## InFeLa2 (space group No. 123)
DFT (r2SCAN) results
remark: doubtful: it relaxed to a cell whose proportions differ from the given one's by over 8%; another spin order may be lower
magnetic moment: 1.72 μB/formula unit

## EuIr2Si2 (space group I4/mmm)
MGGAC results
magnetic moment per formula unit: 6.81 μB

## Fe2Y2O7 (space group No. 227)
DFT (r2SCAN) results
total spin moment per formula unit: 8.00 μB

## Sn2MnTe4 (space group C2/m)
DFT (r2SCAN) results
remark: other calculations of this phase find no net moment
total spin moment per formula unit: 3.85 μB

## InRhTaLi (space group No. 216)
DFT (r2SCAN) results
net magnetic moment: 0.00 μB per formula unit

## CrScS3 (space group No. 148)
DFT (r2SCAN) results
total magnetic moment: 3.0 μB per formula unit

## VRhMgO4 (space group No. 74)
SCAN results
net moment: 0.00 μB/formula unit

## SD-Li2PO2N
DFT (r2SCAN) results
total spin moment: 0.00 μB/formula unit